First-principles data

r²SCAN with HSE06 band edges predicts that Ca-site Li in tetragonal Ca1 O6 Sr2 W1 [I4/m, no. 87] (defect formation energy minimized over growth conditions) (remark: further charges may be stable; The perfect crystal gains by a distortion that a defect or a carrier set off in another calculation, so it is probably unstable at 0 K, and these numbers are for the undistorted form) has a defect formation energy of the -1 charge state for EF at the valence band edge of 2.12 eV.
r²SCAN+rVV10 with HSE06 band edges gives Er on the Pr site in hexagonal Cl4 Er1 H2 Pr1 [P-6m2, no. 187] (in equilibrium with the host's decomposition products) (remark: Its formation energy is below zero at every Fermi level, so either the crystal takes up this defect in bulk, or a competing phase that would limit it isn't listed) a defect formation energy of the +1 charge state for EF at the valence band edge of -1.19 eV and a defect formation energy of the 0 charge state for EF at the valence band edge of -0.13 eV.
r²SCAN with HSE06 band edges gives O vacancy in Ba2Hf3O8 [C2/m] (site 8j at 0.09 0.22 0.89, in the growth that favours it most) a defect formation energy of the +2 charge state for EF at the valence band edge of -6.50 eV, a defect formation energy of the +1 charge state for EF at the valence band edge of -3.13 eV, a defect formation energy of the 0 charge state for EF at the valence band edge of 1.29 eV, a defect formation energy of the -1 charge state for EF at the valence band edge of 6.71 eV and a defect formation energy of the -2 charge state for EF at the valence band edge of 12.47 eV.
r²SCAN with HSE06 band edges predicts that S vacancy in vysotskite (PdS) [P42/m] (in the growth that favours it most) (remark: further charges may be stable) has a defect formation energy of the +2 charge state for EF at the valence band edge of 0.60 eV, a defect formation energy of the +1 charge state for EF at the valence band edge of 1.20 eV and a defect formation energy of the 0 charge state for EF at the valence band edge of 1.95 eV.
r²SCAN+rVV10 with HSE06 band edges predicts that interstitial Te in Sn3TeSe8 [R-3m] (in the growth that favours it most) (remark: further charges may be stable) has a defect formation energy of the +4 charge state for EF at the valence band edge of 1.31 eV and a defect formation energy of the +3 charge state for EF at the valence band edge of 1.23 eV.
r²SCAN with HSE06 band edges gives S on the Cd site in monoclinic Ag4 Cd1 S7 Si2 [Cc, no. 9] (defect formation energy minimized over growth conditions) a defect formation energy of the 0 charge state for EF at the valence band edge of 1.17 eV, a defect formation energy of the -1 charge state for EF at the valence band edge of 2.12 eV and a defect formation energy of the -2 charge state for EF at the valence band edge of 3.54 eV.
r²SCAN with HSE06 band edges gives a native O interstitial in trigonal ordered Ge₀.₅Si₀.₅O₂ [P3₁21, no. 152] (defect formation energy minimized over growth conditions) a defect formation energy of the +2 charge state for EF at the valence band edge of 2.08 eV, a defect formation energy of the +1 charge state for EF at the valence band edge of 1.70 eV, a defect formation energy of the 0 charge state for EF at the valence band edge of 3.16 eV, a defect formation energy of the -1 charge state for EF at the valence band edge of 6.75 eV and a defect formation energy of the -2 charge state for EF at the valence band edge of 10.89 eV.
r²SCAN with HSE06 band edges gives interstitial Si in ZrSi2O6 [C2/c] (in the growth that favours it most) a defect formation energy of the +4 charge state for EF at the valence band edge of -9.79 eV, a defect formation energy of the +2 charge state for EF at the valence band edge of -4.29 eV, a defect formation energy of the +1 charge state for EF at the valence band edge of 0.03 eV, a defect formation energy of the 0 charge state for EF at the valence band edge of 4.77 eV and a defect formation energy of the -1 charge state for EF at the valence band edge of 10.18 eV.
r²SCAN with HSE06 band edges predicts that S on the Cd site in orthorhombic ordered Cd₀.₅Zn₀.₅S [Pna2₁, no. 33] (defect formation energy minimized over growth conditions) has a defect formation energy of the +2 charge state for EF at the valence band edge of 1.22 eV, a defect formation energy of the +1 charge state for EF at the valence band edge of 1.43 eV, a defect formation energy of the 0 charge state for EF at the valence band edge of 2.13 eV, a defect formation energy of the -1 charge state for EF at the valence band edge of 3.87 eV and a defect formation energy of the -2 charge state for EF at the valence band edge of 5.70 eV.
r²SCAN+rVV10 with HSE06 band edges predicts that As-site Sm in monoclinic As2 S1 Se2 [C2/m, no. 12] (Wyckoff 4i, x = 0.29, y = 0, z = 0.87, growth conditions giving the defect its lowest formation energy) (remark: further charges may be stable) has a defect formation energy of the 0 charge state for EF at the valence band edge of 0.66 eV and a defect formation energy of the -2 charge state for EF at the valence band edge of 2.27 eV.
r²SCAN with HSE06 band edges predicts that an Er monovacancy in orthorhombic Cu1 Er1 S2 [Pnma, no. 62] (defect formation energy minimized over growth conditions) has a defect formation energy of the -3 charge state for EF at the valence band edge of 4.93 eV.
r²SCAN with HSE06 band edges predicts that N on O's site in SnGe3O8 [Immm] (site 4j at 0.5 0 0.31, in the growth that favours it most) has a defect formation energy of the +1 charge state for EF at the valence band edge of 2.74 eV, a defect formation energy of the 0 charge state for EF at the valence band edge of 2.41 eV and a defect formation energy of the -1 charge state for EF at the valence band edge of 4.69 eV.
r²SCAN+rVV10 with HSE06 band edges gives a Nb monovacancy in tetragonal Ag1 Cu2 Nb1 Se4 [P-42m, no. 111] (defect formation energy minimized over growth conditions) a defect formation energy of the -2 charge state for EF at the valence band edge of 5.20 eV and a defect formation energy of the -3 charge state for EF at the valence band edge of 7.24 eV.
r²SCAN+rVV10 with HSE06 band edges gives a Ba monovacancy in orthorhombic Ba2 Ga1 Te5 Y1 [Cmc2₁, no. 36] (4a site (0, 0.13, 0.36), most favorable growth conditions for the defect) (remark: further charges may be stable) a defect formation energy of the +2 charge state for EF at the valence band edge of 1.37 eV, a defect formation energy of the 0 charge state for EF at the valence band edge of 1.94 eV, a defect formation energy of the -1 charge state for EF at the valence band edge of 2.29 eV and a defect formation energy of the -2 charge state for EF at the valence band edge of 2.88 eV.
r²SCAN with HSE06 band edges gives a Ni monovacancy in tetragonal Bi4 Hf3 Ni4 [I-42m, no. 121] (defect formation energy minimized over growth conditions) a defect formation energy of the 0 charge state for EF at the valence band edge of 0.73 eV.
r²SCAN with HSE06 band edges gives S-site Cl in 15R-ZnS [R3m, no. 160] (3a site (0, 0, 0.58), most favorable growth conditions for the defect) a defect formation energy of the +1 charge state for EF at the valence band edge of -1.39 eV and a defect formation energy of the -1 charge state for EF at the valence band edge of 5.16 eV.